Computed values

| Formula | Symmetry | Theory | Remark | Magnetic moment [μB/formula unit] |
|---|---|---|---|---|
| MnPt2Zr | P4/mmm, tetragonal | MS2 | another spin order may be lower | 2.93 |
| Pr2S2Te | I4/mmm, tetragonal | HSE06 | another spin order may be lower | 4.0 |
| CaHf3S6 | C2/m, monoclinic | PBEsol | - | 0.00 |
| BeCs2S2 | Ibam, orthorhombic | r²SCAN | - | 0.00 |
| Mn2NbTi | P4/mmm, tetragonal | r²SCAN | doubtful | 1.42 |
| CaZn(CO3)2 | P-4n2 | r²SCAN | - | 0.00 |
| Ca2O4Pb | Pbam, orthorhombic | r2SCAN+rVV10 | - | 0.00 |
| BeO2Sr | I-42d, tetragonal | r²SCAN | - | 0.00 |
| B2NaRh2 | Fddd, orthorhombic | r²SCAN | - | 0.00 |
| IrSiY | P2_13, cubic | r²SCAN | - | 0.00 |
| FeNdO3 | Pm-3m, cubic | LAK | not the ground state | 7.54 |
| GeRb2Se2Te | C2/m, monoclinic | r2SCAN+rVV10 | - | 0.00 |